Computed values

formula & space group & case & theory & result & observed \\
\hline
In5Li5Ni3O15Zn2 & C2 & - & harmonic phonons (r2SCAN, with PBEsol+U's Born charges) & high-to-low edge ratio of the lowest-lying vibrational band gap at the r2SCAN level (1 if no gap opens) 1; DFT-r2SCAN zero point energy 57.5 meV/atom; r2SCAN vibrational entropy at 298 K 615 J/(mol K); constant-volume heat capacity at 298 K (r2SCAN, harmonic approximation) 612 J/(mol K); volumetric heat capacity at 298 K in the harmonic approximation (r2SCAN) 3.32 MJ/(m³·K) & - \\
bismuth(III) arsenate (BiAsO4) & I4_1/a & - & r2SCAN, harmonic & high-to-low edge ratio of the lowest-lying vibrational band gap at the r2SCAN level (1 if no gap opens) 1.43; DFT-r2SCAN zero point energy 66.7 meV/atom; r2SCAN vibrational entropy at 298 K 133.2 J/(mol K) & BiAsO4 (phase not stated): standard entropy = 168.07 J/(mol K) (298.15 K) \\
AlCuNb2Zn2 & C2/m & - & r2SCAN, harmonic & high-to-low edge ratio of the lowest-lying vibrational band gap at the r2SCAN level (1 if no gap opens) 1.18; DFT-r2SCAN zero point energy 36.9 meV/atom; r2SCAN vibrational entropy at 298 K 172.8 J/(mol K) & - \\
N8Si6Sr & Imm2 & - & r2SCAN, harmonic & high-to-low edge ratio of the lowest-lying vibrational band gap at the r2SCAN level (1 if no gap opens) 1.04; DFT-r2SCAN zero point energy 104.4 meV/atom; r2SCAN vibrational entropy at 298 K 184 J/(mol K) & - \\
vaterite-type lutetium orthoborate (LuBO3) & C2/c & - & r2SCAN, harmonic & high-to-low edge ratio of the lowest-lying vibrational band gap at the r2SCAN level (1 if no gap opens) 1.03; DFT-r2SCAN zero point energy 94.6 meV/atom; r2SCAN vibrational entropy at 298 K 76.5 J/(mol K) & - \\
Co3Ni & P6_3/mmc & - & r2SCAN, harmonic & high-to-low edge ratio of the lowest-lying vibrational band gap at the r2SCAN level (1 if no gap opens) 1; DFT-r2SCAN zero point energy 40.2 meV/atom; r2SCAN vibrational entropy at 298 K 104.0 J/(mol K) & - \\
Zn4SeS3 & P-43m & - & r2SCAN+rVV10, harmonic & high-to-low edge ratio of the lowest-lying vibrational band gap at the r2SCAN level (1 if no gap opens) 1.04; DFT-r2SCAN zero point energy 37.3 meV/atom; r2SCAN vibrational entropy at 298 K 245.6 J/(mol K) & - \\
BaNa2O & I4/mmm & - & r2SCAN, harmonic & high-to-low edge ratio of the lowest-lying vibrational band gap at the r2SCAN level (1 if no gap opens) 1; DFT-r2SCAN zero point energy 23.5 meV/atom; r2SCAN vibrational entropy at 298 K 164.4 J/(mol K) & - \\
AlB2InO6 & R-3 & - & r2SCAN, harmonic & high-to-low edge ratio of the lowest-lying vibrational band gap at the r2SCAN level (1 if no gap opens) 1.13; DFT-r2SCAN zero point energy 106.2 meV/atom; r2SCAN vibrational entropy at 298 K 121 J/(mol K) & - \\
NaCa3AlAs2Se2 & P2/m & - & r2SCAN+rVV10, harmonic & high-to-low edge ratio of the lowest-lying vibrational band gap at the r2SCAN level (1 if no gap opens) 1; DFT-r2SCAN zero point energy 31.9 meV/atom; r2SCAN vibrational entropy at 298 K 294.3 J/(mol K) & - \\
NbTe3 & Cmcm & - & r2SCAN+D4, harmonic & high-to-low edge ratio of the lowest-lying vibrational band gap at the r2SCAN level (1 if no gap opens) 1.17; DFT-r2SCAN zero point energy 23.4 meV/atom; r2SCAN vibrational entropy at 298 K 161.2 J/(mol K) & - \\
Al2CaLi2MgN4 & Pc & - & r2SCAN, harmonic & high-to-low edge ratio of the lowest-lying vibrational band gap at the r2SCAN level (1 if no gap opens) 1; DFT-r2SCAN zero point energy 78.5 meV/atom; r2SCAN vibrational entropy at 298 K 145 J/(mol K) & - \\
Mg2SSe & R-3m & - & r2SCAN, harmonic & high-to-low edge ratio of the lowest-lying vibrational band gap at the r2SCAN level (1 if no gap opens) 1; DFT-r2SCAN zero point energy 36.2 meV/atom; r2SCAN vibrational entropy at 298 K 116.0 J/(mol K) & - \\
AlFe24Si17Ti6 & Immm & - & r2SCAN, harmonic & high-to-low edge ratio of the lowest-lying vibrational band gap at the r2SCAN level (1 if no gap opens) 1; DFT-r2SCAN zero point energy 57.2 meV/atom; r2SCAN vibrational entropy at 298 K 878 J/(mol K) & - \\
KNa2P9 & P1 & element: P & r2SCAN, harmonic & high-to-low edge ratio of the lowest-lying vibrational band gap at the r2SCAN level (1 if no gap opens) 1.06; DFT-r2SCAN zero point energy 43.8 meV/atom; r2SCAN vibrational entropy at 298 K 368 J/(mol K); phosphorus phonon band centre ω_av (r2SCAN) 277 1/cm; mean force constant of P (r2SCAN) 179 N/m & - \\
Cd(OH)Cl & P63mc & - & r2SCAN+rVV10, harmonic & high-to-low edge ratio of the lowest-lying vibrational band gap at the r2SCAN level (1 if no gap opens) 1.25; DFT-r2SCAN zero point energy 108.1 meV/atom; r2SCAN vibrational entropy at 298 K 101.6 J/(mol K) & standard entropy = 21 cal/(mol K) (298 K) \\
Br4CdHg & R-3m & - & r2SCAN+rVV10, harmonic & high-to-low edge ratio of the lowest-lying vibrational band gap at the r2SCAN level (1 if no gap opens) 1; DFT-r2SCAN zero point energy 17.6 meV/atom; r2SCAN vibrational entropy at 298 K 291.0 J/(mol K) & - \\
B6NbTi2 & P6/mmm & - & r2SCAN, harmonic & high-to-low edge ratio of the lowest-lying vibrational band gap at the r2SCAN level (1 if no gap opens) 1.31; DFT-r2SCAN zero point energy 98.8 meV/atom; r2SCAN vibrational entropy at 298 K 92.7 J/(mol K) & - \\
Cd2CuGaTe4 & I-4 & - & r2SCAN, harmonic & high-to-low edge ratio of the lowest-lying vibrational band gap at the r2SCAN level (1 if no gap opens) 1.15; DFT-r2SCAN zero point energy 21.2 meV/atom; r2SCAN vibrational entropy at 298 K 352.0 J/(mol K) & - \\
B4HMn4 & Pmm2 & - & r2SCAN, harmonic & high-to-low edge ratio of the lowest-lying vibrational band gap at the r2SCAN level (1 if no gap opens) 1.32; DFT-r2SCAN zero point energy 92.9 meV/atom; r2SCAN vibrational entropy at 298 K 118.8 J/(mol K); volumetric heat capacity at 298 K in the harmonic approximation (r2SCAN) 3.45 MJ/(m³·K) & - \\
SiO2 & C2/m & - & r2SCAN, harmonic & high-to-low edge ratio of the lowest-lying vibrational band gap at the r2SCAN level (1 if no gap opens) 1; DFT-r2SCAN zero point energy 108.3 meV/atom; r2SCAN vibrational entropy at 298 K 24.6 J/(mol K) & SiO2 (cristobalite): standard entropy = 42.63 J/(mol K) (298 K) \\
CeGeO4 & I41/amd & - & r2SCAN, harmonic & high-to-low edge ratio of the lowest-lying vibrational band gap at the r2SCAN level (1 if no gap opens) 1.35; DFT-r2SCAN zero point energy 65.2 meV/atom; r2SCAN vibrational entropy at 298 K 125.4 J/(mol K) & - \\
C4Hf5Zr & C2/m & - & r2SCAN, harmonic & high-to-low edge ratio of the lowest-lying vibrational band gap at the r2SCAN level (1 if no gap opens) 1.79; DFT-r2SCAN zero point energy 57.2 meV/atom; r2SCAN vibrational entropy at 298 K 241 J/(mol K) & - \\
CS3Th4 & Cmmm & - & r2SCAN, harmonic & high-to-low edge ratio of the lowest-lying vibrational band gap at the r2SCAN level (1 if no gap opens) 1.81; DFT-r2SCAN zero point energy 35.4 meV/atom; r2SCAN vibrational entropy at 298 K 263.2 J/(mol K) & - \\
Al5Au3Sc2 & Cmc2_1 & element: Al & r2SCAN, harmonic & high-to-low edge ratio of the lowest-lying vibrational band gap at the r2SCAN level (1 if no gap opens) 1.15; DFT-r2SCAN zero point energy 36.4 meV/atom; r2SCAN vibrational entropy at 298 K 310 J/(mol K); aluminum phonon band centre ω_av (r2SCAN) 260 1/cm; mean force constant of Al (r2SCAN) 114 N/m; square root of the one-axis MSD of aluminum atoms at 0 K calculated with the r²SCAN functional 0.0525 Å & - \\
rutile germanium oxide (GeO2) & P4_2/mnm & - & r2SCAN+rVV10, harmonic & high-to-low edge ratio of the lowest-lying vibrational band gap at the r2SCAN level (1 if no gap opens) 1.05; DFT-r2SCAN zero point energy 85.3 meV/atom; r2SCAN vibrational entropy at 298 K 39.9 J/(mol K) & standard entropy = 9.5 cal/(mol K) (tetragonal, 298 K) \\
AlCNSi & P3m1 & - & r2SCAN, harmonic & high-to-low edge ratio of the lowest-lying vibrational band gap at the r2SCAN level (1 if no gap opens) 1.07; DFT-r2SCAN zero point energy 105.1 meV/atom; r2SCAN vibrational entropy at 298 K 36.4 J/(mol K) & - \\